{"compound": "triclinic C₁₂H₇FO₃", "space_group": "P1̄, No. 2", "method": "r²SCAN+rVV10 shifted to the HSE06 gap", "refractive index at 589 nm (at 29° from a)": 1.51, "refractive index at 589 nm (at 41° from b)": 2.02, "refractive index at 589 nm (at 26° from c)": 2.29}
{"compound": "tetragonal Gd₂Au₂Sn intermetallic", "space_group": "P4/mbm, No. 127", "method": "DFT (r2SCAN)", "largest spin moment within a sphere [μB]": 7.09, "best other order less best altermagnet [meV per magnetic atom]": -17}
{"compound": "tetragonal Ta₂RhRu intermetallic", "space_group": "P4/mmm, No. 123", "method": "DFT (LDA)", "density of states within about 0.2 eV of the Fermi level [states/eV per atom]": 1.019}
{"compound": "monoclinic sodium actinium oxide (Na₄AcO₄)", "space_group": "C2/m, No. 12", "method": "DFT (r2SCAN)", "calculated band gap [eV]": 0.00}
{"compound": "tetragonal MoPdAu intermetallic", "space_group": "I4mm, No. 107", "method": "DFT (r2SCAN)", "resistivity times mean free path along worst axis [×10⁻¹⁶ Ω m²]": 10.1}
{"compound": "trigonal Mn₂Rh₃Bi intermetallic", "space_group": "P3̄m1, No. 164", "system": "(112̄0) face", "method": "DFT (r2SCAN)", "work function [eV]": 4.42}
{"compound": "Nb5Ag2", "space_group": "I4/mmm", "system": "+1.2% biaxial strain in the (110) plane", "method": "DFT-PBEsol", "density of states within about 0.2 eV of the Fermi level [states/eV per atom]": 0.879, "energy relative to the unstrained cell [meV/atom]": 3.021, "mean in-plane stress, positive in tension [GPa]": 2.595}
{"compound": "monoclinic magnesium molybdenum oxide (Mg₄Mo₂O₉)", "space_group": "C2/c, No. 15", "method": "HSE06 with spin-orbit coupling where it matters, at 300 K", "remark": "without spin-orbit coupling", "density-of-states mass of the electrons in HSE06 [mₑ]": 8.66}
{"compound": "trigonal lithium manganese oxide (Li₁₄Mn₂O₉)", "space_group": "P3̄, No. 147", "system": "biaxially strained by +3% in the (0001) plane", "method": "HISS", "volume [Å³ per atom]": 9.6}
{"compound": "tetragonal V₄Zn₅ intermetallic", "space_group": "I4/mmm, No. 139", "method": "DFT (r2SCAN)", "density [g/cm³]": 7.13, "energy above competing phases [meV/atom]": 17, "cohesive energy [eV/atom]": 2.98, "states at Fermi level [per eV per atom]": 0.55}
{"compound": "V4CrFe", "space_group": "P4/mmm", "method": "DFT-PBEsol", "lowest optical phonon at the zone centre (negative if imaginary) [cm⁻¹]": 117.4}
{"compound": "trigonal PdEuSbO₆", "space_group": "P3̄1c, No. 163", "method": "DFT (r2SCAN)", "electrons per atom (filled shells, Sb 5s)": 0.7, "band centre from the valence band top (filled shells, Sb 5s) [eV]": -7.87, "electrons per atom (filled shells, Sb 5p)": 1.0, "band centre from the valence band top (filled shells, Sb 5p) [eV]": -4.78, "electrons per atom (filled shells, O 2p)": 4.9, "band centre from the valence band top (filled shells, O 2p) [eV]": -2.75}
{"compound": "orthorhombic CaPtCuAl₅ intermetallic", "space_group": "Imm2, No. 44", "method": "DFT (r2SCAN)", "field gradient Vzz (Ca) [×10²¹ V/m²]": 3.20, "field gradient's asymmetry (Ca)": 0.13, "quadrupole coupling size (Ca) [MHz]": 3.15, "highest NQR line (Ca) [MHz]": 0.674, "field gradient Vzz (Cu) [×10²¹ V/m²]": -0.38}
{"compound": "Sr2MgPd4Ga3", "space_group": "P-4m2", "method": "DFT (r2SCAN)", "elastic constant (C11) [GPa]": 110, "elastic constant (C12) [GPa]": 51.5, "elastic constant (C13) [GPa]": 74.7, "elastic constant (C33) [GPa]": 98.7, "elastic constant (C44) [GPa]": 29.3, "elastic constant (C66) [GPa]": 13.1}
{"compound": "tetragonal copper iron titanium selenide (Cu₆FeTiSe₈)", "space_group": "P4̄2m, No. 111", "method": "r²SCAN+SOC", "magnetic anisotropy constant [MJ/m³]": 0.12, "magnetic anisotropy energy [meV per magnetic atom]": 0.26, "spin magnetisation [T]": 0.07}
{"compound": "triclinic Cu₂SiO₆Se", "space_group": "P1̄, No. 2", "method": "HSE06+D3", "net moment [μB per atom]": 0.00}
{"compound": "Mg3PdPt2", "space_group": "P4/mmm", "method": "DFT (r2SCAN)", "unscreened plasma energy of free electrons [eV]": 7.06, "least unscreened plasma energy over polarisations [eV]": 6.54, "lowest plasmon [eV]": 15.66, "plasmonic quality −ε1/ε2 at 633 nm": 0.72, "sunlight absorbed by an opaque piece [%]": 30, "daylight through a 10 nm film [%]": 31}
{"compound": "LaBiCl6", "space_group": "C2/m", "method": "r²SCAN+rVV10", "energy above hull [meV/atom]": 104, "cohesive energy [eV/atom]": 3.78, "density [g/cm³]": 3.76, "formation energy with spin-orbit coupling [eV/atom]": -1.890}
{"compound": "orthorhombic MgGa₂ intermetallic", "space_group": "Pbam, No. 55", "method": "DFT (r2SCAN)", "elastic constant (C44) [GPa]": 17.5, "elastic constant (C55) [GPa]": 3.7, "elastic constant (C66) [GPa]": 39.2}
{"compound": "MgSc2SiN4", "space_group": "I-42m", "method": "DFT-PBEsol", "hole mass (harmonic mean over directions) [m_e]": 2.752, "shear modulus (Hill average) [GPa]": 53.35, "Young's modulus (Hill average) [GPa]": 143.7, "elastic constant C11 [GPa]": 207.3, "elastic constant C12 [GPa]": 125.1}
{"compound": "monoclinic La₂Ni₂Ga₃ intermetallic", "space_group": "C2/m, No. 12", "method": "DFT (r2SCAN)", "mean Bader basin volume (La) [Å³]": 23.2, "mean Bader basin volume (Ni) [Å³]": 16.4, "mean Bader basin volume (Ga) [Å³]": 18.6}
{"compound": "triclinic Al₂BaGeS₆", "space_group": "P1, No. 1", "method": "DFT (r2SCAN)", "remark": "signs depend on the cell's orientation", "Pockels coefficient (r33) [pm/V]": 2.39, "Pockels coefficient (r22) [pm/V]": 2.16, "Pockels coefficient (r11) [pm/V]": 2.09, "Pockels coefficient (r43) [pm/V]": -1.89, "Pockels coefficient (r21) [pm/V]": -1.84, "Pockels coefficient (r62) [pm/V]": -1.61}
{"compound": "tetragonal Ta₂V₂WMn intermetallic", "space_group": "P4mm, No. 99", "method": "HISS", "volume [Å³ per atom]": 14.7}
{"compound": "orthorhombic potassium palladium neptunium sulfide (KPdNp₂S₄)", "space_group": "Cmcm, No. 63", "method": "DFT (r2SCAN)", "sizes of spin moments (with spin-orbit coupling, Pd) [μB]": 0.15, "sizes of spin moments (with spin-orbit coupling, Np) [μB]": 3.23, "net spin moment (with spin-orbit coupling) [μB per formula unit]": 6.76}